Calculated properties

Within r2SCAN, Zn₂ZrMg (No. 123) (remark: metallic, and in good metals electrons carry most of the heat) is found to have a B/G ratio of 1.62, a P-wave velocity V_P of 5.30 km/s, a transverse sound velocity of 3.09 km/s, a Debye-averaged speed of sound of 3.42 km/s, a T_D of 390 K and a κ_L,min of 0.94 W/(m·K).
PtIrNi (No. 99) was studied in r2SCAN (remark: metallic, and in good metals electrons carry most of the heat), where its B/G ratio equals 2.01, its P-wave velocity V_P equals 4.92 km/s, its transverse sound velocity equals 2.69 km/s, its Debye-averaged speed of sound equals 3.00 km/s, its T_D equals 376 K and its κ_L,min equals 1.0 W/(m·K).
La3MgIr (P-1) was studied in r2SCAN (remark: metallic, and in good metals electrons carry most of the heat), where its B/G ratio equals 2.54, its P-wave velocity V_P equals 2.42 km/s, its transverse sound velocity equals 1.23 km/s, its Debye-averaged speed of sound equals 1.38 km/s, its T_D equals 130 K and its κ_L,min equals 0.27 W/(m·K).
MnCoP₄O₁₂ (No. 15) was studied in r2SCAN+U, where its B/G ratio equals 1.88, its P-wave velocity V_P equals 5.72 km/s, its transverse sound velocity equals 3.19 km/s, its Debye-averaged speed of sound equals 3.55 km/s, its T_D equals 459 K and its κ_L,min equals 1.3 W/(m·K).